When barium hexathiohypodiphosphate (Ba₂P₂S₆) [P2₁/c] is calculated with r2SCAN+rVV10, the mean on-site force constant Φ_ii of Ba is 64 N/m, the mean on-site force constant Φ_ii of P is 395 N/m and the mean on-site force constant Φ_ii of S is 145 N/m.
When silver cobalt sulfide (AgCoS₂) [R3̄m] is calculated with r²SCAN, the mean on-site force constant Φ_ii of Ag is 79 N/m, the mean on-site force constant Φ_ii of Co is 279 N/m and the mean on-site force constant Φ_ii of S is 198 N/m.
We ran r²SCAN on 10H-zinc sulphide [P6₃mc] and found that its mean on-site force constant Φ_ii of Zn is 112 N/m and its mean on-site force constant Φ_ii of S is 158 N/m.
When gallium selenite (Ga₂(SeO₃)₃) [P6₃/m] is calculated with r²SCAN, the mean on-site force constant Φ_ii of Ga is 272 N/m, the mean on-site force constant Φ_ii of Se is 516 N/m and the mean on-site force constant Φ_ii of O is 245 N/m.
We ran r²SCAN on strontium copper oxide (Sr₅Cu₂O₈) [I4/mmm] and found that its mean on-site force constant Φ_ii of Sr is 123 N/m, its mean on-site force constant Φ_ii of Cu is 365 N/m and its mean on-site force constant Φ_ii of O is 150 N/m.
We ran r²SCAN on Ga2 O8 Si2 Sr1 [C2/c] and found that its mean on-site force constant Φ_ii of Sr is 89 N/m, its mean on-site force constant Φ_ii of Ga is 411 N/m, its mean on-site force constant Φ_ii of Si is 754 N/m and its mean on-site force constant Φ_ii of O is 328 N/m.
When Ag2 O5 Si1 Ti1 [P4/nmm] is calculated with r²SCAN, the mean on-site force constant Φ_ii of Ag is 48 N/m, the mean on-site force constant Φ_ii of Ti is 456 N/m, the mean on-site force constant Φ_ii of Si is 685 N/m and the mean on-site force constant Φ_ii of O is 262 N/m.